According to PET-OMat-S (machine-learned potential), Nb6TaN7 (R-3) has a unit-cell volume (hexagonal axes) of 464.4 Å³, a number of formula units Z of 3 and a volume per atom of 11.06 Å³.
At the r²SCAN+SOC level, Pd7Zn (I4/mmm) shows a unit-cell volume (Z = 2) of 235.2 Å³.